Q: What does DFT (r2SCAN) give for Co2InAg3Al4 in Amm2?
A: The formation enthalpy is -0.21 eV/atom.

Task: estimate the SCAN result for Mg4Mn4Sn2SiGe in Imm2 (remark: doubtful: it includes the strain energy of another functional's geometry).
Answer: formation enthalpy -0.17 eV/atom